| formula | space group | functional | unit-cell volume (8 atoms) [Å³] | volume per atom [Å³] |
|---|---|---|---|---|
| CuScTe₂ | P-42₁m, No. 113 | PBEsol | 190.8 | 23.85 |